DFT results

Task: estimate the r²SCAN result for PaVSiO6 (space group P312).
Answer: m_e* 6.60 m0

Task: estimate the r2SCAN+rVV10 result for BeTe (space group P-3m1).
Answer: Te 5s electron count per atom (filled states) 1.5, normalized first moment of the occupied Te 5s projected density of states about the VBM -11.08 eV, Te 5p electron count per atom (filled states) 4.1 and normalized first moment of the occupied Te 5p projected density of states about the VBM -2.90 eV

Q: What does r2SCAN+U give for MnCrO4 (space group C2/m)?
A: The E_f is -1.87 eV per atom.

Q: What does HSE give for AuPt5 (space group C2/m) (at 16 GPa)?
A: The computed band gap E_g is 0.00 eV.

Q: What does r²SCAN give for La2Mg2Al15 (space group R-3m)?
A: The ε_1 at 633 nm is -28 and the imaginary part of the dielectric constant at a wavelength of 633 nm is 31.

Task: estimate the HSE result for KAg3HgC6N6 (space group P312).
Answer: computed band gap E_g 3.85 eV

Q: What does r2SCAN+rVV10 give for Im-3m Li(100) on Fm-3m NbC(100)?
A: The ideal work of separation is 1.64 J/m2, the minimum interfacial distance is 2.05 Å and the V_CPD is -0.602 eV.

Task: estimate the r2SCAN+rVV10 result for C15H17NO4 (space group P-1).
Answer: m_e* 6.70 m0

Task: estimate the r2SCAN+U result for Ac2MnFeO6 (space group Cmmm).
Answer: average QTAIM atomic volume of Mn 7.2 Å³, average QTAIM atomic volume of Fe 7.0 Å³, average QTAIM atomic volume of Ac 20.1 Å³ and average QTAIM atomic volume of O 11.9 Å³

Task: estimate the r2SCAN+U result for Fe4O3F5 (space group P-1).
Answer: shortest Fe–O distance 1.85 Å and shortest Fe–F distance 2.00 Å

Q: What does r2SCAN+rVV10 give for NaInSn2I6 (space group R3)?
A: The Na-site V_zz is 0.065 ×10²¹ V/m², the (V_xx − V_yy)/V_zz at the Na site is 0.00, the absolute value of eQV_zz/h at the sodium nucleus is 0.164 MHz, the frequency of the uppermost Na NQR line is 0.082 MHz, the In-site V_zz is 1.15 ×10²¹ V/m² and the (V_xx − V_yy)/V_zz at the In site is 0.00.

Task: estimate the r2SCAN+rVV10 result for RaYAgSe3 (space group Cmcm).
Answer: cell volume per atom 27.6 Å3/atom

Q: What does r2SCAN+rVV10 give for rhombohedral Bi4Se3 (0001) on a cubic LaRu2 (111) substrate?
A: The ideal work of separation is 2.14 J/m2, the minimum interfacial distance is 2.41 Å and the V_CPD is 1.59 eV.

Task: estimate the r²SCAN result for NiCoCr4S8 (space group F-43m).
Answer: effective DOS N_v (T = 300 K) 4.9e+19 cm⁻³, energy separation to the next valence band of the same spin 0.00 eV and energy distance to the opposite-spin VBM 0.03 eV

Task: estimate the r²SCAN result for Na2Cu2(P2O7)F2 (space group C2/c).
Answer: effective mass of electrons at an angle of 2° to the crystallographic c axis 12 m0

Task: estimate the GGA-PBEsol result for Sr3AsP (space group Pmmn).
Answer: lowest Γ-point phonon frequency excluding acoustic modes (imaginary reported as negative) -55.57 cm⁻¹

Task: estimate the r2SCAN+rVV10 with HSE06 band edges result for a Ga-on-Sb antisite (Ga(Sb)) in wurtzite GaSb (remark: further charges may be stable).
Answer: (-/2-) charge transition level above the VBM 0.10 eV and (-/2-) charge transition level below the CBM 0.63 eV

Q: What does r²SCAN give for LaAu3Sc4O12 (space group Im-3) (600 K)?
A: The phonon thermal conductivity is 7.1 W/(m·K), the lattice thermal conductivity without isotope scattering is 7.2 W/(m·K), the phonon thermal conductivity for a grain size of 100 nm is 4.7 W/(m·K), the lattice thermal diffusivity (D_lat) is 2.2 mm²/s, the C_V/V is 3.20 MJ/(m³ K) and the specific-heat-weighted anharmonic phonon linewidth in percent of frequency is 2.4.

Task: estimate the r²SCAN result for Au4InSb (space group P2/c).
Answer: average QTAIM atomic volume of Au 22.2 Å³, average QTAIM atomic volume of In 17.7 Å³ and average QTAIM atomic volume of Sb 22.0 Å³

Q: What does r²SCAN give for La2Ni3AlSn4 (space group P-4m2)?
A: The cell volume per atom is 21.0 Å3/atom.

Q: What does r2SCAN+rVV10 give for BaCa3Ni2 (space group C2/m)?
A: The magnetic moment per atom is 0.03 Bohr magnetons per atom.

Q: What does r2SCAN+rVV10 shifted to the HSE06 gap give for C13H15BrNO5Re (space group P-1)?
A: The refractive index in the long-wavelength limit is 1.81, the high-frequency dielectric constant ε_∞ is 3.28, the real refractive index (589 nm) is 1.87, the birefringence in the long-wavelength limit is 0.105, the birefringence Δn at 589 nm is 0.119 and the Abbe value is 20.

Q: What does r2SCAN with HSE06 band edges give for substitutional F on the Se site (F(Se)) in FeSbSe (space group P2_1/c) (in the growth regime where the defect forms most readily)?
A: The ΔH_f (E_F = E_VBM + E_g/2) is 2.12 eV.

Q: What does r²SCAN give for RhPd4Pt4 (space group I4/mmm)?
A: The G-modulus is 80.7 GPa, the Young's modulus (Y) is 216 GPa, the Poisson ratio (ν) is 0.34, the D_calc is 16.1 g/cm3, the bulk modulus under hydrostatic loading is 222 GPa and the universal elastic anisotropy index is 0.55.